With r2SCAN, we obtain for cubic Ca6 H1 N1 Pb2 (Fm3̄m) an average partial charge on calcium by Bader partitioning of 1.33 e, an average partial charge on lead by Bader partitioning of -2.53 e, an average partial charge on nitrogen by Bader partitioning of -2.04 e and an average partial charge on hydrogen by Bader partitioning of -0.86 e.
Calculations on tetragonal Ag3 Y4 Zn1 (P4/mmm) with PET-MAD-S 1.6 (machine-learned potential) yield a modulus of rigidity (Hill average) of 29.42 GPa, a polycrystalline Young's modulus (Hill) of 76.76 GPa, a single-crystal elastic constant C11 of 95.87 GPa, a single-crystal elastic constant C12 of 50.94 GPa, a single-crystal elastic constant C13 of 49.94 GPa and a single-crystal elastic constant C33 of 96.22 GPa.
With r²SCAN+rVV10, we obtain for triclinic C₂₆H₂₀B₂Br₂N₄O₄ (P1̄) an energy above the convex hull of 272 meV per atom, a cohesive energy of 5.27 eV atom⁻¹ and a density ρ of 1.75 g/cm³.
Calculations on BaTiO₃(112̄0) [R3m] with a Ba₂Nb₅O₉(001) [P4/mmm] overlayer with r²SCAN+rVV10 (remark: this method failed a lab check: work of separation) yield a work of separation (WoS) of 1.25 J m-2.
Calculations on rhombohedral Al1 Au4 Mg2 Sc1 (R3̄m) with r2SCAN yield an ε_1 at 633 nm of -12 and an ε_2 at 633 nm of 17.
Calculations on rhombohedral N10 Si2 Ta2 Ti5 (R3̄m) with r2SCAN (remark: the magnetic order is undecided) yield a magnetic moment per atom of 0.00 Bohr magnetons per atom.
With PBEsol, we obtain for Mg3GeSi4N8 (C2) a calculated largest energy gap near the Fermi level of 1.072 eV and a calculated energy of the lowest unoccupied state relative to the highest occupied state of 0.000 eV.
With r²SCAN+U, we obtain for trigonal As1 Co1 Ni1 O6 (P3̄1c) a logarithmic derivative of the magnetic moment with respect to volume of 0.05 and a modulus of hydrostatic compression of 164 GPa.
Calculations on IrPtAl2 (P4/mmm) with r2SCAN yield a magnetic moment per atom of 0.00 Bohr magnetons per atom.
Calculations on Ru2Ir (Cmcm) with r2SCAN yield a number of 4d electrons per ruthenium atom in filled states of 7.1, an occupied Ru 4d band center relative to the Fermi level of -3.43 eV, a number of 5d electrons per iridium atom in filled states of 7.8 and an occupied Ir 5d band center relative to the Fermi level of -4.10 eV.
Calculations on tetragonal Se4 Si1 Sn1 (P4̄2c) with HSE06 + SOC yield an undoped conductivity σ along lattice vector a divided by scattering time τ at 900 K of 0.0063 ×10¹⁸ per Ω m s and an intrinsic c-axis conductivity per unit relaxation time (σ_c/τ) at T = 900 K of 0.0065 ×10¹⁸ per Ω m s.
Calculations on free carriers (electrons) in orthorhombic Ag1 F5 Zr1 (Immm) with HSE06 + SOC yield a peak τ-scaled power factor σS²/τ at room temperature of 7.6 ×10¹⁰ W/(m K² s), a peak τ-scaled power factor σS²/τ at 600 K of 24 ×10¹⁰ W/(m K² s) and a peak τ-scaled power factor σS²/τ at 900 K of 44 ×10¹⁰ W/(m K² s).
Calculations on tetragonal As1 Cu1 Lu1 O1 (P4/nmm) with r2SCAN yield a lowest of the three principal plasma energies of 2.05 eV, a principal plasma energy ratio ħω_p,mid/ħω_p,max of 1, a solar absorptance of a flat surface of 57 %, a −Re(ε)/Im(ε) at a wavelength of 555 nm of 0.00 and a reflectance at 555 nm of 16 %.
Calculations on tetragonal Cd1 Hg1 Mg2 S4 (I4̄2m) with r2SCAN yield an elastic constant C11 of 74.3 GPa, an elastic constant C12 of 53.2 GPa, an elastic constant C13 of 52.5 GPa, an elastic constant C33 of 69.9 GPa, an elastic constant C44 of 26.9 GPa and an elastic constant C66 of 27.3 GPa.
Calculations on triclinic F13 Rb2 (P1̄) with r2SCAN yield a mean atomic volume of 15.9 Å³/atom.
With MACE-MPA-0+D3(BJ) (machine-learned potential), we obtain for rhombohedral As1 Ga4 In3 P6 (R3m) ((0001) in-plane biaxial strain of +3%, no out-of-plane cell relaxation) an elastic strain energy of 21.22 meV per atom and a direction-averaged in-plane stress σ_ip (positive for tension) of 4.610 GPa.